First-principles data

Calculations on Fe2Pt [Pnma, no. 62] with r²SCAN yield a ΔE_hull of 37 meV atom⁻¹, an E_coh per atom of 5.22 eV atom⁻¹, a Fermi-level density of states of 0.54 per eV per atom, an unenhanced Sommerfeld coefficient γ of 3.81 mJ/(mol K²), a crystal density of 12.69 g/cm³ and a formation energy with SOC of -0.208 eV atom⁻¹.
Calculations on Sc6Pd2In [Immm, no. 71] with r²SCAN yield a ΔE_hull of 38 meV atom⁻¹, an E_coh per atom of 4.42 eV atom⁻¹, a Fermi-level density of states of 0.77 per eV per atom, an unenhanced Sommerfeld coefficient γ of 16.20 mJ/(mol K²) and a crystal density of 5.05 g/cm³.
With r²SCAN+rVV10, we obtain for La3SbAs [Pnma, no. 62] a ΔE_hull of 46 meV atom⁻¹, an E_coh per atom of 5.05 eV atom⁻¹, a Fermi-level density of states of 0.42 per eV per atom, an unenhanced Sommerfeld coefficient γ of 4.95 mJ/(mol K²), a crystal density of 6.40 g/cm³ and a formation energy with SOC of -1.346 eV atom⁻¹.
With r²SCAN, we obtain for Ca2TaIr4Ge3 [P-4m2] a ΔE_hull of 41 meV atom⁻¹, an E_coh per atom of 5.93 eV atom⁻¹, a Fermi-level density of states of 0.58 per eV per atom, an unenhanced Sommerfeld coefficient γ of 13.7 mJ/(mol K²), a crystal density of 11.27 g/cm³ and a formation energy with SOC of -0.692 eV atom⁻¹.
With r²SCAN, we obtain for Zr2Ta3W [R-3m, no. 166] a ΔE_hull of 46 meV atom⁻¹, an E_coh per atom of 7.20 eV atom⁻¹, a Fermi-level density of states of 1.48 per eV per atom, an unenhanced Sommerfeld coefficient γ of 20.94 mJ/(mol K²), a crystal density of 12.73 g/cm³ and a formation energy with SOC of 0.002 eV atom⁻¹.
Calculations on Ca5Au2Ga [I4/mcm] with r²SCAN yield a ΔE_hull of 0.0 meV atom⁻¹, an E_coh per atom of 3.14 eV atom⁻¹, a Fermi-level density of states of 0.55 per eV per atom, an unenhanced Sommerfeld coefficient γ of 10.40 mJ/(mol K²), a crystal density of 4.88 g/cm³ and a formation energy with SOC of -0.634 eV atom⁻¹.
With r²SCAN, we obtain for Sc3MgN [Cm] a ΔE_hull of 74 meV atom⁻¹, an E_coh per atom of 4.54 eV atom⁻¹, a Fermi-level density of states of 0.68 per eV per atom, an unenhanced Sommerfeld coefficient γ of 8.00 mJ/(mol K²) and a crystal density of 3.01 g/cm³.
With r²SCAN, we obtain for ScHf2Zr3 [P-62m] a ΔE_hull of 22 meV atom⁻¹, an E_coh per atom of 5.64 eV atom⁻¹, a Fermi-level density of states of 0.68 per eV per atom, an unenhanced Sommerfeld coefficient γ of 9.66 mJ/(mol K²), a crystal density of 8.07 g/cm³ and a formation energy with SOC of -0.004 eV atom⁻¹.
Calculations on Sc3MgRh2 [P4/mmm] with r²SCAN yield a ΔE_hull of 4 meV atom⁻¹, an E_coh per atom of 4.84 eV atom⁻¹, a Fermi-level density of states of 0.50 per eV per atom, an unenhanced Sommerfeld coefficient γ of 7.08 mJ/(mol K²) and a crystal density of 5.36 g/cm³.
With r²SCAN, we obtain for PtCu2Ag [Cmmm, no. 65] a ΔE_hull of 43 meV atom⁻¹, an E_coh per atom of 4.17 eV atom⁻¹, a Fermi-level density of states of 0.27 per eV per atom, an unenhanced Sommerfeld coefficient γ of 2.56 mJ/(mol K²), a crystal density of 12.95 g/cm³ and a formation energy with SOC of -0.073 eV atom⁻¹.
With r²SCAN+rVV10, we obtain for ordered SnTe0.75S0.25 [R-3m, no. 166] a ΔE_hull of 38 meV atom⁻¹, an E_coh per atom of 3.36 eV atom⁻¹, a Fermi-level density of states of 0.005 per eV per atom, an unenhanced Sommerfeld coefficient γ of 0.022 mJ/(mol K²), a crystal density of 6.24 g/cm³ and a formation energy with SOC of -0.293 eV atom⁻¹.
With r²SCAN, we obtain for V2MnPd9 [P4/mmm, no. 123] a ΔE_hull of 6 meV atom⁻¹, an E_coh per atom of 4.43 eV atom⁻¹, a Fermi-level density of states of 0.71 per eV per atom, an unenhanced Sommerfeld coefficient γ of 20.0 mJ/(mol K²) and a crystal density of 10.51 g/cm³.
With r²SCAN, we obtain for Ce3Pt5Si [Imma, no. 74] a ΔE_hull of 3 meV atom⁻¹, an E_coh per atom of 6.18 eV atom⁻¹, a Fermi-level density of states of 1.07 per eV per atom, an unenhanced Sommerfeld coefficient γ of 22.77 mJ/(mol K²), a crystal density of 13.12 g/cm³ and a formation energy with SOC of -1.154 eV atom⁻¹.
Calculations on VFeCo4Ga2 [R-3m, no. 166] with r²SCAN yield a ΔE_hull of 7 meV atom⁻¹, an E_coh per atom of 4.52 eV atom⁻¹, a Fermi-level density of states of 0.25 per eV per atom, an unenhanced Sommerfeld coefficient γ of 4.72 mJ/(mol K²) and a crystal density of 8.58 g/cm³.
With r²SCAN, we obtain for CrPd2Pt [I-4m2, no. 119] a ΔE_hull of 21 meV atom⁻¹, an E_coh per atom of 4.56 eV atom⁻¹, a Fermi-level density of states of 0.88 per eV per atom, an unenhanced Sommerfeld coefficient γ of 8.24 mJ/(mol K²), a crystal density of 12.96 g/cm³ and a formation energy with SOC of -0.215 eV atom⁻¹.
With r²SCAN, we obtain for Hf3NiBe2Al3 [P-62m, no. 189] a ΔE_hull of 0.0 meV atom⁻¹, an E_coh per atom of 5.22 eV atom⁻¹, a Fermi-level density of states of 0.30 per eV per atom, an unenhanced Sommerfeld coefficient γ of 6.48 mJ/(mol K²), a crystal density of 8.47 g/cm³ and a formation energy with SOC of -0.545 eV atom⁻¹.
Calculations on Ti4MnSb2 [I4/mcm, no. 140] with r²SCAN yield a ΔE_hull of 24 meV atom⁻¹, an E_coh per atom of 4.33 eV atom⁻¹, a Fermi-level density of states of 0.41 per eV per atom, an unenhanced Sommerfeld coefficient γ of 6.72 mJ/(mol K²), a crystal density of 6.08 g/cm³ and a formation energy with SOC of -0.462 eV atom⁻¹.
Calculations on DyNi12B6 [R-3m, no. 166] with r²SCAN yield a ΔE_hull of 0.0 meV atom⁻¹, a Fermi-level density of states of 0.47 per eV per atom, an unenhanced Sommerfeld coefficient γ of 20.9 mJ/(mol K²) and a crystal density of 8.28 g/cm³.
Calculations on Ba2CuZrTe5 [Cmc21] with r²SCAN+rVV10 yield a ΔE_hull of 54 meV atom⁻¹, an E_coh per atom of 4.28 eV atom⁻¹, a Fermi-level density of states of 0.39 per eV per atom, an unenhanced Sommerfeld coefficient γ of 8.37 mJ/(mol K²), a crystal density of 6.02 g/cm³ and a formation energy with SOC of -1.270 eV atom⁻¹.
Calculations on La2CuAl [P21/m, no. 11] with r²SCAN yield a ΔE_hull of 27 meV atom⁻¹, an E_coh per atom of 4.12 eV atom⁻¹, a Fermi-level density of states of 0.52 per eV per atom, an unenhanced Sommerfeld coefficient γ of 4.88 mJ/(mol K²) and a crystal density of 5.68 g/cm³.
Calculations on Au2SnAs [R-3m, no. 166] with r²SCAN yield a ΔE_hull of 112 meV atom⁻¹, an E_coh per atom of 3.22 eV atom⁻¹, a Fermi-level density of states of 0.42 per eV per atom, an unenhanced Sommerfeld coefficient γ of 3.92 mJ/(mol K²), a crystal density of 11.51 g/cm³ and a formation energy with SOC of 0.026 eV atom⁻¹.
Calculations on ZrFeCo4 [F-43m, no. 216] with r²SCAN yield a ΔE_hull of 65 meV atom⁻¹, an E_coh per atom of 5.03 eV atom⁻¹, a Fermi-level density of states of 0.62 per eV per atom, an unenhanced Sommerfeld coefficient γ of 8.76 mJ/(mol K²) and a crystal density of 8.32 g/cm³.
With r²SCAN, we obtain for Nb2PtSn [P4/mmm, no. 123] a ΔE_hull of 72 meV atom⁻¹, an E_coh per atom of 5.87 eV atom⁻¹, a Fermi-level density of states of 0.67 per eV per atom, an unenhanced Sommerfeld coefficient γ of 6.32 mJ/(mol K²), a crystal density of 11.69 g/cm³ and a formation energy with SOC of -0.407 eV atom⁻¹.
With r²SCAN, we obtain for Ba2Pd6InP [R-3m, no. 166] a ΔE_hull of 20 meV atom⁻¹, an E_coh per atom of 4.17 eV atom⁻¹, a Fermi-level density of states of 0.13 per eV per atom, an unenhanced Sommerfeld coefficient γ of 3.0 mJ/(mol K²) and a crystal density of 7.87 g/cm³.